DFT results

GFN1-xTB (tight binding) run on AlIn2GaN4 (I-4) finished: cell volume (16 atoms) = 234.6 Å³
PBEsol run on Ta6AgAu3 (Amm2) finished: cell volume = 344.0 Å³, number of formula units Z = 2
r2SCAN run on Cs2ZrF6 (Fm-3m) finished: volume of the conventional unit cell (36 atoms) = 788.4 Å³, volume per atom = 21.90 Å³
r2SCAN run on Yb2O3 (P-3m1) finished: volume of the unit cell = 63.85 Å³, number of formula units Z = 1
r2SCAN run on Mn2CrSbO6 (R3) finished: unit cell volume (hexagonal axes) = 337.5 Å³, number of formula units Z = 3
r2SCAN+D4 run on Cs2LaBiTe4 (P2/m) finished: unit cell volume = 338.1 Å³, number of atoms in the cell = 8
vdW-DF3-opt2 run on HfZrTa2V4Ge4 (I4mm) finished: conventional cell volume = 376.2 Å³, number of atoms in the cell = 24
MACE-MPA-0 (machine-learned potential) run on Pt2Si (P-62m) finished: cell volume (9 atoms) = 133.3 Å³
PBE run on TiCoAl2 (Fm-3m) finished: unit-cell volume (Z = 4) = 222.9 Å³, volume per atom = 13.93 Å³
r2SCAN run on Ta2Pd3Pt4 (C2/m) finished: cell volume V (18 atoms) = 277.0 Å³
r2SCAN run on Cs4Cu10Au5 (P4/n) finished: unit cell volume (Z = 2) = 884.6 Å³
r2SCAN run on Sn3Ge3N8 (R-3m) finished: conventional cell volume (hexagonal axes) = 483.9 Å³, number of formula units Z = 3, volume per atom = 11.52 Å³
PBEsol run on Ca2Mn4N2AsP (Amm2) (remark: not the ground state) finished: unit-cell volume = 256.7 Å³, number of atoms in the cell = 20
r2SCAN run on Co2Ni (Fd-3m) finished: unit cell volume (24 atoms) = 271.7 Å³, volume per atom = 11.32 Å³
vdW-DF-cx run on RuCu3Al4 (P4/mmm) finished: unit cell volume (8 atoms) = 105.4 Å³, volume per atom = 13.17 Å³
EAM (force field) run on CsCl-type MgAg finished: unit cell volume (Z = 1) = 39.34 Å³
r2SCANh run on Lu16O16TeSe7 (C2/m) finished: unit cell volume (Z = 2) = 1313 Å³
MACE-MPA-0 (machine-learned potential) run on TiMoN2 (P-6m2) finished: unit-cell volume (4 atoms) = 39.31 Å³
optB88-vdW run on CoNb4SiTe4 (Ibam) finished: volume of the conventional unit cell (Z = 4) = 932.8 Å³, volume per atom = 23.32 Å³
MACE-MPA-0 (machine-learned potential) run on orthorhombic tridymite (SiO2) (C222_1) finished: cell volume (Z = 8) = 379.3 Å³
r2SCAN run on HoRu2P2 (I4/mmm) finished: cell volume = 153.7 Å³, number of atoms in the cell = 10
r2SCAN+rVV10 run on Tl2BeSiTe4 (I-42m) finished: unit cell volume = 467.7 Å³, number of atoms in the cell = 16, volume per atom = 29.23 Å³
r2SCAN+D3(BJ) run on 2H-WS2 (P6_3/mmc) finished: volume of the unit cell = 107.8 Å³, number of formula units Z = 2, volume per atom = 17.97 Å³
r2SCAN run on Pd6In2B (P4/mmm) finished: unit cell volume (Z = 1) = 137.5 Å³